{"formula": "Nb5Mn3", "sg": "P4/mmm", "xc": "DFT-r2SCAN", "elastic constant C11 [GPa]": 374, "elastic constant C12 [GPa]": 132, "elastic constant C13 [GPa]": 147, "elastic constant C33 [GPa]": 337, "elastic constant C44 [GPa]": 73.2, "elastic constant C66 [GPa]": 59.6}